Within r2SCAN, against HSE06's band edges, As replacing Mo in Ba7Sr5Mo4N16 (space group P21, No. 4) is found to have a donor level below the CBM of 1.81 eV, a defect acceptor level above the valence band edge of 1.25 eV and a min(E_T − E_V, E_C − E_T) for the deepest defect level of 1.25 eV.
Within r2SCAN+rVV10, against HSE06's band edges, H in an interstitial position in W3TeSe5 (space group Cmc21, No. 36) is found to have a donor level below the CBM of 0.22 eV, a min(E_T − E_V, E_C − E_T) for the deepest defect level of 0.22 eV and a formation energy of H_i⁺ at the VBM of 0.80 eV.
Within r2SCAN, against HSE06's band edges, Zn replacing Ag in Ca2AgTaO6 (space group P21/m, No. 11) is found to have a donor level below the CBM of 0.74 eV, a defect acceptor level above the valence band edge of 1.07 eV and a min(E_T − E_V, E_C − E_T) for the deepest defect level of 0.74 eV.
Tl on Pb's site in PbUO4 (space group Pbcm) was studied in r2SCAN, against HSE06's band edges, where its donor level below the CBM equals 2.21 eV, its dopant acceptor level above the VBM equals 0.93 eV and its min(E_T − E_V, E_C − E_T) for the deepest defect level equals 0.93 eV.
Li in an interstitial position in zircon-type ScPO4 was studied in r2SCAN, against HSE06's band edges, where its donor level below the CBM equals 1.29 eV and its min(E_T − E_V, E_C − E_T) for the deepest defect level equals 1.29 eV.
Within a hydrogen-like model (on r2SCAN+rVV10's band mass), Ag in an interstitial position in Bi2OS2 (space group P4/nmm, No. 129) (remark: a hydrogen-like estimate) is found to have a donor level below the CBM of 0.00 eV and a min(E_T − E_V, E_C − E_T) for the deepest defect level of 0.00 eV.
H in an interstitial position in kyanite (Al2SiO5) was studied in r2SCAN, against HSE06's band edges, where its donor level below the CBM equals 2.81 eV, its defect acceptor level above the valence band edge equals 4.89 eV, its min(E_T − E_V, E_C − E_T) for the deepest defect level equals 2.81 eV and its formation energy of H_i⁺ at the VBM relative to H2 gas equals -2.05 eV.
Within r2SCAN, against HSE06's band edges, H in an interstitial position in geikielite (MgTiO3) is found to have a donor level below the CBM of 1.19 eV, a min(E_T − E_V, E_C − E_T) for the deepest defect level of 1.19 eV and a formation energy of H_i⁺ at the VBM relative to H2 gas of -2.17 eV.
Within r2SCAN, against HSE06's band edges, interstitial H in K2Nb2MoO6 (space group Amm2) is found to have a donor level below the CBM of 1.17 eV, a defect acceptor level above the valence band edge of 0.65 eV, a min(E_T − E_V, E_C − E_T) for the deepest defect level of 0.65 eV and a formation energy of H_i⁺ at the VBM of 1.92 eV.
Fe replacing B in h-BN was studied in r2SCAN+rVV10, against HSE06's band edges, where its donor level below the CBM equals 4.28 eV, its defect acceptor level above the valence band edge equals 3.73 eV, its min(E_T − E_V, E_C − E_T) for the deepest defect level equals 1.78 eV, its photon energy ħω_max at the maximum of the defect emission band equals 3.22 eV and its classical capture barrier equals 5.08 eV.
Interstitial H in Be3B7N7Te3 (space group P-1) was studied in r2SCAN+rVV10, against HSE06's band edges, where its donor level below the CBM equals 2.04 eV, its defect acceptor level above the valence band edge equals 0.53 eV, its min(E_T − E_V, E_C − E_T) for the deepest defect level equals 0.53 eV and its formation energy of H_i⁺ at the VBM equals 1.62 eV.
Within r2SCAN, against HSE06's band edges, a Si antisite on the Mg site in olivine Mg2SiO4 is found to have a donor level below the CBM of 1.77 eV and a min(E_T − E_V, E_C − E_T) for the deepest defect level of 1.77 eV.